Simulation summary

According to r2SCAN meta-GGA, SrIn₂Ge (P2₁/m) has a free-carrier plasma energy without interband screening of 3.04 eV, a minimum unscreened plasma energy over polarizations of 1.73 eV, a lowest plasmon frequency of 11.67 eV, a plasmonic FOM (−Re ε/Im ε) at 633 nm of 0.08, an opaque-surface solar absorptance α_sol of 42 % and a visible light transmittance of a 10 nm film of 21 %. At the r2SCAN meta-GGA level, Nb₄C₂AsS (P-6m2) shows a free-carrier plasma energy without interband screening of 4.64 eV, a minimum unscreened plasma energy over polarizations of 3.49 eV, a lowest plasmon frequency of 22.11 eV, a plasmonic FOM (−Re ε/Im ε) at 633 nm of 0.26, an opaque-surface solar absorptance α_sol of 39 % and a visible light transmittance of a 10 nm film of 29 %. At the r2SCAN meta-GGA level, Hf5Sn3O (P63/mcm) shows a free-carrier plasma energy without interband screening of 3.11 eV, a minimum unscreened plasma energy over polarizations of 2.46 eV, a lowest plasmon frequency of 16.16 eV, an opaque-surface solar absorptance α_sol of 49 %, a visible light transmittance of a 10 nm film of 23 % and a hyperbolic bandwidth of 0.00 eV. According to r2SCAN meta-GGA, Sr₂AuIn₇ (P4mm) has a free-carrier plasma energy without interband screening of 4.44 eV, a minimum unscreened plasma energy over polarizations of 2.24 eV, a lowest plasmon frequency of 10.96 eV, a plasmonic FOM (−Re ε/Im ε) at 633 nm of 0.15, an opaque-surface solar absorptance α_sol of 36 % and a visible light transmittance of a 10 nm film of 18 %. According to r2SCAN meta-GGA, CuIn₂S₄ (Fd-3m) has a free-carrier plasma energy without interband screening of 2.16 eV, a lowest plasmon frequency of 1.43 eV, a spectral width of the transmission window above the plasmon of 1.10 eV, an opaque-surface solar absorptance α_sol of 69 %, a visible light transmittance of a 10 nm film of 88 % and an average interband ε₂ between 800 and 2500 nm of 4.8. At the r2SCAN meta-GGA level, TiAgIn2 (P4/mmm) shows a free-carrier plasma energy without interband screening of 3.24 eV, a minimum unscreened plasma energy over polarizations of 2.89 eV, a lowest plasmon frequency of 12.28 eV, an opaque-surface solar absorptance α_sol of 46 %, a visible light transmittance of a 10 nm film of 21 % and a hyperbolic bandwidth of 0.00 eV. At the r2SCAN meta-GGA level, TaNb4Pt (P21/m) shows a free-carrier plasma energy without interband screening of 4.57 eV, a minimum unscreened plasma energy over polarizations of 4.29 eV, a lowest plasmon frequency of 13.56 eV, a plasmonic FOM (−Re ε/Im ε) at 633 nm of 0.38, an opaque-surface solar absorptance α_sol of 31 % and a visible light transmittance of a 10 nm film of 17 %. At the r2SCAN meta-GGA level, Mn3Co (Cmcm) shows a free-carrier plasma energy without interband screening of 2.98 eV, a minimum unscreened plasma energy over polarizations of 2.40 eV, a lowest plasmon frequency of 14.95 eV, an opaque-surface solar absorptance α_sol of 44 %, a visible light transmittance of a 10 nm film of 17 % and a hyperbolic bandwidth of 0.00 eV. At the r2SCAN meta-GGA level, SrCaPd (P2₁/c) shows a free-carrier plasma energy without interband screening of 2.59 eV, a minimum unscreened plasma energy over polarizations of 2.45 eV, a plasmonic FOM (−Re ε/Im ε) at 633 nm of 0.89, an opaque-surface solar absorptance α_sol of 40 %, a visible light transmittance of a 10 nm film of 53 % and an average interband ε₂ between 800 and 2500 nm of 32. According to r2SCAN+rVV10, Sr₂LaIn₂Sb₄ (C2/m) has a free-carrier plasma energy without interband screening of 2.21 eV, a minimum unscreened plasma energy over polarizations of 1.47 eV, a lowest plasmon frequency of 12.78 eV, an opaque-surface solar absorptance α_sol of 58 %, a visible light transmittance of a 10 nm film of 30 % and a hyperbolic bandwidth of 0.00 eV. According to r2SCAN meta-GGA, LaRh₄Bi (F-43m) has a free-carrier plasma energy without interband screening of 3.54 eV, a lowest plasmon frequency of 10.69 eV, a plasmonic FOM (−Re ε/Im ε) at 633 nm of 0.44, an opaque-surface solar absorptance α_sol of 33 %, a visible light transmittance of a 10 nm film of 21 % and an average interband ε₂ between 800 and 2500 nm of 73. According to r2SCAN meta-GGA, Sr₂Pt₄InSb₃ (P-4m2) has a free-carrier plasma energy without interband screening of 4.58 eV, a minimum unscreened plasma energy over polarizations of 3.75 eV, a lowest plasmon frequency of 13.16 eV, a plasmonic FOM (−Re ε/Im ε) at 633 nm of 0.20, an opaque-surface solar absorptance α_sol of 42 % and a visible light transmittance of a 10 nm film of 35 %. According to r2SCAN meta-GGA, MgZr3Ir4 (R-3m) has a free-carrier plasma energy without interband screening of 4.78 eV, a minimum unscreened plasma energy over polarizations of 4.53 eV, a lowest plasmon frequency of 14.17 eV, an opaque-surface solar absorptance α_sol of 46 %, a visible light transmittance of a 10 nm film of 36 % and a hyperbolic bandwidth of 0.00 eV. At the r2SCAN meta-GGA level, Mg₆Rh₅In (Immm) shows a free-carrier plasma energy without interband screening of 4.28 eV, a minimum unscreened plasma energy over polarizations of 3.94 eV, a lowest plasmon frequency of 14.70 eV, a plasmonic FOM (−Re ε/Im ε) at 633 nm of 0.56, an opaque-surface solar absorptance α_sol of 36 % and a visible light transmittance of a 10 nm film of 29 %. At the r2SCAN meta-GGA level, WNi₆Zn (P4/mmm) shows a free-carrier plasma energy without interband screening of 2.21 eV, a minimum unscreened plasma energy over polarizations of 2.12 eV, a plasmonic FOM (−Re ε/Im ε) at 633 nm of 0.23, an opaque-surface solar absorptance α_sol of 34 %, a visible light transmittance of a 10 nm film of 13 % and an average interband ε₂ between 800 and 2500 nm of 59. According to r2SCAN meta-GGA, VRuRhGa (F-43m) has a free-carrier plasma energy without interband screening of 2.10 eV, a lowest plasmon frequency of 15.39 eV, an opaque-surface solar absorptance α_sol of 44 %, a visible light transmittance of a 10 nm film of 14 % and an average interband ε₂ between 800 and 2500 nm of 28.